Computed values

compound & symmetry & functional & unit cell volume [Å³] & number of atoms in the cell & volume per atom [Å³] \\
\hline
Cu2InGaS4 & I-42m & r2SCAN meta-GGA & 317.3 & 16 & 19.83 \\